Computed values

* SbP<sub>5</sub> (space group #8): rev-vdW-DF2 volume of the unit cell 251.5 Å³, number of formula units Z 2